DFT results

Task: estimate the r2SCAN+U result for Cr3GeO6 (P312).
Answer: cell volume 220.8 Å³ and number of formula units Z 2

Task: estimate the r²SCAN result for arsenopyrite-type RuSbTe (P21/c).
Answer: unit cell volume 267.7 Å³, number of atoms in the cell 12 and volume per atom 22.31 Å³

Q: What does PET-MAD-S 1.6 (machine-learned potential) give for rubidium potassium iridium chloride (Rb2KIrCl6) (I4/m)?
A: The unit cell volume is 580.0 Å³, the number of formula units Z is 2 and the volume per atom is 29.00 Å³.

Q: What does r²SCAN give for cadmium indium aluminum telluride (CdInAlTe4) (I-4)?
A: The volume of the unit cell is 490.2 Å³ and the number of atoms in the cell is 14.

Q: What does r²SCAN give for CaAlSiO4F (C2/c)?
A: The conventional cell volume (Z = 4) is 344.3 Å³.

Q: What does SevenNet-l3i5 (machine-learned potential) give for copper zinc oxide (CuZnO2) (R3m)?
A: The unit-cell volume (hexagonal axes) is 145.8 Å³, the number of atoms in the cell is 12 and the volume per atom is 12.15 Å³.

Q: What does PBE give for LiF (Fm-3m)?
A: The cell volume is 67.32 Å³ and the number of atoms in the cell is 8.

Task: estimate the r2SCAN+rVV10 result for strontium lead telluride (Sr3PbTe4) (Pm-3m).
Answer: cell volume V 290.9 Å³ and number of formula units Z 1

Q: What does SCAN give for KLiTaNbO6 (R3)?
A: The cell volume (hexagonal axes) is 373.7 Å³, the number of formula units Z is 3 and the volume per atom is 12.46 Å³.

Task: estimate the r2SCAN+U result for CaFeGe2O6 (P2_1/c).
Answer: volume of the unit cell 477.6 Å³ and number of formula units Z 4

Q: What does r²SCAN give for gallium aluminum antimonide (Ga3AlSb4) (Amm2)?
A: The volume of the unit cell is 463.9 Å³ and the number of formula units Z is 2.

Q: What does vdW-DF-C09 give for Cu3VSe3Te (R3m)?
A: The unit cell volume (hexagonal axes, 24 atoms) is 521.1 Å³ and the volume per atom is 21.71 Å³.

Task: estimate the BEEF-vdW result for intermetallic YRuAl (P-6m2).
Answer: unit-cell volume (Z = 1) 59.70 Å³

Q: What does SevenNet-l3i5 (machine-learned potential) give for NaRbK2OI2 (I4mm)?
A: The unit-cell volume is 496.4 Å³, the number of formula units Z is 2 and the volume per atom is 35.46 Å³.

Q: What does SOGGA give for tin germanide (Sn3Ge5) (P-43m)?
A: The unit cell volume is 213.8 Å³ and the number of atoms in the cell is 8.

Task: estimate the PBEsol result for Zr2Co2AsSb (R3m).
Answer: unit cell volume (hexagonal axes) 307.7 Å³, number of atoms in the cell 18 and volume per atom 17.09 Å³